First-principles data

r2SCAN+D3(BJ)-ATM gives Hg2AsI2 (P-1) a hole effective mass m_h* harmonically averaged over directions of 0.875 m₀.
r2SCAN meta-GGA predicts that CaAl2GeO6 (R-3) has a ΔH_f of -2.88 eV atom⁻¹.